{"formula": "LiScBr4", "sg": "P2/m", "xc": "r2SCAN+rVV10", "unit cell volume [Å³]": 159.1, "number of formula units Z": 1, "volume per atom [Å³]": 26.52}
{"formula": "Mg2Mn3AlTe8", "sg": "#166", "xc": "SevenNet-0 (machine-learned potential)", "unit cell volume (hexagonal axes) [Å³]": 1238, "number of atoms in the cell": 42, "volume per atom [Å³]": 29.48}
{"formula": "Ni2AuPb", "sg": "#225", "xc": "revPBE", "unit cell volume [Å³]": 253.5, "number of atoms in the cell": 16, "volume per atom [Å³]": 15.84}
{"formula": "half-Heusler TiNiGe", "sg": "F-43m", "xc": "HSEsol", "unit cell volume (Z = 4) [Å³]": 171.5, "volume per atom [Å³]": 14.29}
{"formula": "ScHO", "sg": "#14", "xc": "r2SCAN+rVV10", "unit cell volume (Z = 4) [Å³]": 131.9, "volume per atom [Å³]": 10.99}
{"formula": "CsPbInCl6", "sg": "#149", "xc": "HSE06", "unit cell volume [Å³]": 340.1, "number of atoms in the cell": 9}
{"formula": "Rb2MnO4", "sg": "Pnma", "xc": "r2SCAN+U", "unit cell volume [Å³]": 513.8, "number of formula units Z": 4, "volume per atom [Å³]": 18.35}
{"formula": "BiPOS2", "sg": "#129", "xc": "BEEF-vdW", "unit cell volume (Z = 2) [Å³]": 190.9}
{"formula": "TaFe4", "sg": "I4/mmm", "xc": "r2SCAN", "unit cell volume [Å³]": 128.3, "number of atoms in the cell": 10}
{"formula": "NbVI6", "sg": "#10", "xc": "r2SCAN+rVV10", "unit cell volume [Å³]": 553.0, "number of atoms in the cell": 16}
{"formula": "BaHfPb2O6", "sg": "P4mm", "xc": "PBEsol", "unit cell volume (Z = 1) [Å³]": 149.3}
{"formula": "SrCaRuCuO6", "sg": "#146", "xc": "PBEsol", "unit cell volume (hexagonal axes) [Å³]": 347.3, "number of atoms in the cell": 30}
{"formula": "Ti3Cu2", "sg": "#139", "xc": "r2SCAN", "unit cell volume [Å³]": 147.4, "number of atoms in the cell": 10}
{"formula": "YScGe2", "sg": "#59", "xc": "r2SCAN", "unit cell volume [Å³]": 167.6, "number of formula units Z": 2, "volume per atom [Å³]": 20.95}
{"formula": "B2 cobalt monosilicide", "xc": "OFR2", "unit cell volume [Å³]": 20.84, "number of atoms in the cell": 2}
{"formula": "TiO2", "sg": "Imma", "xc": "r2SCAN", "unit cell volume (Z = 16) [Å³]": 499.7}
{"formula": "Sc2In2TeSe3", "sg": "R3m", "xc": "r2SCAN", "unit cell volume (hexagonal axes) [Å³]": 1313, "number of atoms in the cell": 48, "volume per atom [Å³]": 27.36}
{"formula": "Sr3As2O6", "sg": "R-3c", "xc": "r2SCAN", "unit cell volume (hexagonal axes, Z = 6) [Å³]": 1055, "volume per atom [Å³]": 15.98}
{"formula": "Fe2Co2Pt5Au3", "sg": "#8", "xc": "r2SCAN", "unit cell volume [Å³]": 356.6, "number of formula units Z": 2}
{"formula": "Bi2RuTiO6", "sg": "#123", "xc": "SevenNet-l3i5 (machine-learned potential)", "unit cell volume [Å³]": 125.0, "number of atoms in the cell": 10}
{"formula": "Hg4SSe3", "sg": "Pm", "xc": "HISS", "unit cell volume [Å³]": 223.4, "number of atoms in the cell": 8}
{"formula": "B4Al4N5P3", "sg": "Pm", "xc": "PET-OMat-S (machine-learned potential)", "unit cell volume [Å³]": 161.2, "number of atoms in the cell": 16}
{"formula": "Hf3CuAl3Si2", "sg": "#189", "xc": "TPSS", "unit cell volume [Å³]": 144.5, "number of formula units Z": 1}
{"formula": "BaCaTi2O6", "sg": "#123", "xc": "MACE-MPA-0 (machine-learned potential)", "unit cell volume [Å³]": 124.2, "number of formula units Z": 1, "volume per atom [Å³]": 12.42}
{"formula": "KLaZr2O6", "sg": "#25", "xc": "PBE", "unit cell volume (10 atoms) [Å³]": 145.3}
{"formula": "carbon dioxide (CO2)", "sg": "#60", "xc": "rev-vdW-DF2", "unit cell volume (Z = 4) [Å³]": 174.0}
{"formula": "PbMnI4", "sg": "R-3m", "xc": "PET-OMat-S+D3(BJ) (machine-learned potential)", "unit cell volume (hexagonal axes) [Å³]": 655.1, "number of formula units Z": 3}
{"formula": "InB2N2P", "sg": "#156", "xc": "LDA", "unit cell volume (6 atoms) [Å³]": 64.11, "volume per atom [Å³]": 10.68}
{"formula": "Sr3CoFeO7", "sg": "I4mm", "xc": "r2SCAN+U", "unit cell volume [Å³]": 297.6, "number of atoms in the cell": 24}
{"formula": "ZrCoNi4", "sg": "#186", "xc": "r2SCAN", "unit cell volume (12 atoms) [Å³]": 148.8}
{"formula": "CaPbZr2O6", "sg": "P4mm", "xc": "PBEsol", "unit cell volume (10 atoms) [Å³]": 142.3}
{"formula": "CrTiN2", "sg": "#141", "xc": "revTPSS", "unit cell volume [Å³]": 145.8, "number of formula units Z": 4, "volume per atom [Å³]": 9.110}